Computed values

When a random alloy of Gd2TiSnO7 (Fd-3m) is calculated with r²SCAN, the alloy formation energy relative to the end members is 5.4 meV/atom, the interaction parameter of mixing Ω_mix is 0.119 eV per shared site, the net spin moment m_s is 0.00 μB per atom, the calculated density is 7.14 g/cm^3 and the volume in excess of the Vegard's law prediction is 0.2 %. When a random alloy of Ti3Te2Se2 (C2/m) is calculated with r²SCAN+rVV10, the alloy formation energy relative to the end members is 25.2 meV/atom, the interaction parameter of mixing Ω_mix is 0.176 eV per shared site, the net spin moment m_s is 0.11 μB per atom, the calculated density is 5.93 g/cm^3 and the volume in excess of the Vegard's law prediction is 0.6 %. When a random solid solution of Ta0.25Ti0.75Fe2 (P6_3/mmc, No. 194) is calculated with r²SCAN, the alloy formation energy relative to the end members is 5.8 meV/atom, the interaction parameter of mixing Ω_mix is 0.093 eV per shared site, the net spin moment m_s is 1.20 μB per atom, the calculated density is 8.01 g/cm^3 and the volume in excess of the Vegard's law prediction is -0.1 %.